Computed values

Crystal  Symmetry  System  Functional  Remark  Result
cubic Li3 S4 Ti1 Tl1  No. 215  lead atom occupying a thallium lattice site, in the growth that favours it most  r2SCAN+rVV10 with HSE06 band edges  further charges may be stable  energy of formation for net charge +1 with the electron chemical potential at the VBM -1.41 eV; energy of formation for net charge 0 with the electron chemical potential at the VBM 1.25 eV; energy of formation for net charge -1 with the electron chemical potential at the VBM 5.32 eV
cubic Ba2 Ga1 O6 Sb1  No. 225  -  r2SCAN meta-GGA  -  wavenumber of the most intense Raman band 720 1/cm; percent area of the most intense Raman band 88; Raman scattering efficiency of the most intense mode 590 ×10⁻⁹ per cm per sr; summed Raman efficiency ΣS_i (all peaks) 670 ×10⁻⁹ per cm per sr; directionally averaged high-frequency permittivity 4.56
cubic Al2 C1 Ru1 Ta3  No. 227  -  r2SCAN meta-GGA  -  D(EF) with spin-orbit interaction 0.31 per eV per atom; atomisation energy per atom including spin-orbit effects 6.92 eV atom⁻¹
tetragonal Al5 Ni2 Ta1  No. 139  -  MACE-MPA-0 (machine-learned potential)  without LO-TO splitting  maximum zone-center phonon frequency (no LO-TO splitting) 360 1/cm
monoclinic Ag3 Au8  No. 12  (1 0 0) surface, 8.8 Å film  HISS  -  average DOS within approximately ±0.2 eV of the Fermi level 0.248 states/eV per atom
tetragonal Cs1 Na2 O4 Sb1  No. 121  -  HSE06 hybrid DFT  -  calculated minimum direct band gap 4.26 eV; bandgap calculated with spin–orbit coupling (SOC) 4.20 eV; calculated direct gap Eg,dir with spin-orbit coupling included 4.20 eV
tetragonal C2 Re1 Ta2  No. 139  -  DFT (PBEsol)  -  crystal density 16.05 g/cc; formation energy ΔEcp relative to the most competing phases 120 meV per atom; DOS at the Fermi level 0.57 per eV per atom
tetragonal Mg2 Si1 Te4  No. 121  -  GAM  -  effective mass of electrons 0.82 m0